Simulation summary

Cu5InP in P4/mmm was studied in r²SCAN+rVV10, where its conventional cell volume equals 94.48 Å³, its number of atoms in the cell equals 7 and its volume per atom equals 13.50 Å³.

Rh3In4 in R-3m was studied in r2SCAN, where its conventional cell volume (hexagonal axes) equals 386.1 Å³ and its number of formula units Z equals 3.

CsRhP in P4/nmm was studied in vdW-DF3-opt2, where its conventional cell volume (Z = 2) equals 182.5 Å³.

Within r2SCAN, LaAu2 in P6/mmm is found to have a conventional cell volume of 72.90 Å³, a number of atoms in the cell of 3 and a volume per atom of 24.30 Å³.